At the DFT (r2SCAN) level, hexagonal Ca3SiO5 [P63mc, No. 186] shows an ionisation energy of a hydrogen-like donor of 110.7 meV, a donor Bohr radius of 7.0 Å and an effective static dielectric constant seen by a point charge of 9.7.

At the DFT (r2SCAN) level, triclinic ordered ZnIn2Se3.75S0.25 [P1, No. 1] shows an ionisation energy of a hydrogen-like donor of 22.1 meV, a donor Bohr radius of 32.3 Å and an effective static dielectric constant seen by a point charge of 10.1.